Simulation summary

According to r2SCAN+rVV10, Cs3AgCa2Cl9 (cesium silver calcium chloride) (P-3m1) has an electronic DOS at the Fermi energy of 0.53 per eV per atom.

According to r2SCAN+U shifted to the HSE06 gap, Sr2CoSbO6 (P21/c) has a refractive index along the b axis at 589 nm of 2.12, a refractive index at 589 nm in a direction 4° from the a axis of 2.13 and a RI at 589 nm (close to the ab-plane normal) of 2.39.

According to r2SCAN, Pd2RhSe4 (palladium rhodium selenide) (P-1) has a ρ × λ (worst axis) of 25.6 ×10⁻¹⁶ Ω m².

At the r2SCAN level, the (001) surface plane of Zn2O(SO4) (C2/m) (terminated by O over S) shows a shift of the outer O atoms toward the vacuum, relative to the slab midplane of -0.05 angstrom.